Simulation summary

According to DFT-r2SCAN, MgNi2Si in P63/mmc has an unscreened Drude plasma energy of 6.07 eV, a minimum Drude plasma frequency over polarization directions of 5.09 eV, a lowest plasmon energy of 17.94 eV, a Q_LSP (−ε′/ε″) at 633 nm of 0.40, a percentage of solar radiation absorbed by an opaque slab of 38 % and a T_vis of a 10 nm film of 33 %.
According to HSE06 with spin–orbit coupling, electrons in the conduction band of CuLaP₂Zn in No. 156 has a Seebeck coefficient α for a doping density of 1e+18/cm³ at 600 K of -404 μV K⁻¹, a Seebeck coefficient α for a doping density of 1e+19/cm³ at 600 K of -371 μV K⁻¹, a Seebeck coefficient α for a doping density of 1e+20/cm³ at 600 K of -188 μV K⁻¹ and a Seebeck coefficient α for a doping density of 1e+21/cm³ at 600 K of -66 μV K⁻¹.
At the r²SCAN+rVV10 level, Ag₆AsCl₁₂ in No. 148 shows an orbital-resolved DOS at EF for Ag 4d (eV⁻¹ per Ag atom) of 0.39, an orbital-resolved DOS at EF for As 4s (eV⁻¹ per As atom) of 0.048, an orbital-resolved DOS at EF for As 4p (eV⁻¹ per As atom) of 0.009 and an orbital-resolved DOS at EF for Cl 3p (eV⁻¹ per Cl atom) of 0.29.
At the DFT-r2SCAN level, RhSSb in No. 198 shows an effective mass of electrons of 2.20 m_e.
At the Boltzmann equation in r²SCAN level, Ba₄Fe₂H₁₅KLi₂ in No. 164 (temperature: 300) shows an average κL at 300 K (BTE, r2SCAN) of 4.20 W m-1 K-1, a r2SCAN phonon thermal conductivity κph in the direction of poorest heat conduction at 300 K of 2.82 W m-1 K-1, a ratio of the largest to the smallest principal lattice thermal conductivity at 300 K calculated with r2SCAN of 1.7, a r2SCAN average phonon linewidth-to-frequency ratio at 300 K of 2.2 % and a coherence fraction κC/(κP + κC) at 300 K from r2SCAN BTE calculations of 4.02 %.
According to DFT-r2SCAN, Ag2ZnZr2F14 in C2/m has a calculated smallest direct gap of 1.16 eV.
According to r²SCAN+U, Sm2V2O7 in Fd-3m has an E_form of -3.15 eV atom⁻¹.
According to r²SCAN+rVV10, Br₉CuMg₂Rb₃ in No. 12 has a calculated bandgap energy of 0.17 eV.